Computed values

CoFeMg₂La₆ (space group R3m) | r²SCAN | total magnetic moment: 0.00 μB/formula unit
MnZn₄O₂N₃ (space group P1) | r2SCAN+rVV10 (remark: the magnetic order is undecided) | magnetic moment: 2.0 μB/formula unit
GaMnY (space group P4/nmm) | LDA (remark: other calculations of this phase find no net moment) | net moment per formula unit: 2.46 μB
RuCo3Si4 (space group R3) | GGA-PBEsol (remark: other calculations of this phase find no net moment) | total magnetic moment: 0.82 μB per formula unit
AgF₂ (space group Immm) | r2SCAN+rVV10 | net magnetic moment: 0.00 μB/formula unit
FeCrTa₂ (space group P4/mmm) | r²SCAN | total spin moment: 0.00 μB per formula unit
YKS₂ (space group R3̄m) | r2SCAN+rVV10 | net moment: 0.00 μB/formula unit
NbTi₂CrN₄ (space group C2/m) | BLYP (remark: another spin order may be lower) | total spin moment: 0.98 μB/formula unit
W₂BiKO₈ (space group C2) | r²SCAN | total magnetic moment: 0.00 μB per formula unit
Ta5Ni2C5 (space group I4/mmm) | r²SCAN | net magnetic moment: 0.00 μB per formula unit
Mn₃Li₂Te₄ (space group Cm) | rev-vdW-DF2 (remark: another spin order may be lower) | net moment per formula unit: 14.02 μB
Cu2Sb-type Mn₂Sb | GGA-PBE | total magnetic moment: 1.4 μB per formula unit